| Crystal | Symmetry | Theory | Remark | Result |
|---|---|---|---|---|
| MnHfSb2O8 | Cmmm, no. 65 | r2SCAN+U | - | calculated smallest valence-to-conduction band separation at the same k-point 1.01 eV; calculated energy gap including spin-orbit interaction 0.89 eV |
| spinel CdCr2S4 | - | DFT-r2SCAN | - | calculated smallest valence-to-conduction band separation at the same k-point 1.44 eV |
| AgP3O9 | C222_1, no. 20 | DFT-HSE06 | - | calculated smallest valence-to-conduction band separation at the same k-point 1.60 eV |
| KErTe2 | R-3m | DFT-HSE06 | 4f levels left out | calculated smallest valence-to-conduction band separation at the same k-point 3.08 eV |
| MgAl2TeS6 | C2/c, no. 15 | DFT-HSE06 | - | calculated smallest valence-to-conduction band separation at the same k-point 2.46 eV; calculated energy gap including spin-orbit interaction 2.29 eV; calculated minimum vertical band gap in the presence of SOC 2.40 eV |
| K2AgP | Cmcm, no. 63 | DFT-HSE06 | - | calculated smallest valence-to-conduction band separation at the same k-point 1.94 eV |
| Li4AgO3 | Pmmm, no. 47 | DFT-HSE06 | - | calculated smallest valence-to-conduction band separation at the same k-point 2.31 eV; ρ_calc 3.90 g/cm3; energy relative to competing phases 71 meV atom⁻¹ |
| ZnGa2Cl4 | P2_1/c, no. 14 | r2SCAN+rVV10 | - | calculated smallest valence-to-conduction band separation at the same k-point 3.92 eV |
| Rb4HgAs2 | R-3m, no. 166 | DFT-HSE06 | - | calculated smallest valence-to-conduction band separation at the same k-point 1.40 eV; calculated energy gap including spin-orbit interaction 1.25 eV; calculated minimum vertical band gap in the presence of SOC 1.31 eV |
| La2Zn2SbAsO2 | P4mm, no. 99 | DFT-HSE06 | - | calculated smallest valence-to-conduction band separation at the same k-point 0.86 eV; calculated energy gap including spin-orbit interaction 0.66 eV; calculated minimum vertical band gap in the presence of SOC 0.66 eV |
| CdFe2I8 | C2/m, no. 12 | DFT-HSE06 | - | calculated smallest valence-to-conduction band separation at the same k-point 2.10 eV; calculated energy gap including spin-orbit interaction 1.93 eV |
| I-Cu2WSe4 | - | DFT-HSE06 | - | calculated smallest valence-to-conduction band separation at the same k-point 2.17 eV; calculated energy gap including spin-orbit interaction 1.92 eV; calculated minimum vertical band gap in the presence of SOC 2.14 eV |
| Sr3PbTe4 | Pm-3m | DFT-HSE06 | - | calculated smallest valence-to-conduction band separation at the same k-point 1.84 eV |
| CaCu3Cr2Sb2O12 | Pn-3 | DFT-HSE06 | - | calculated smallest valence-to-conduction band separation at the same k-point 3.33 eV; calculated energy gap including spin-orbit interaction 3.28 eV |
| Ti2O(PO4)2 | C2/m, no. 12 | DFT-r2SCAN | - | calculated smallest valence-to-conduction band separation at the same k-point 3.04 eV |
| CuZn2AlTe4 | I-42m, no. 121 | DFT-HSE06 | - | calculated smallest valence-to-conduction band separation at the same k-point 2.26 eV |